Simulation summary

* hexagonal CaCuOS [P6_3mc]: TM atomic volume 16.3 Å³/atom
* rock-salt MgO (100)/monoclinic Bi2Se3O10 (11-1) stack: r2SCAN+rVV10 with HSE06 band edges VBM of MgO relative to Bi2Se3O10 1.09 eV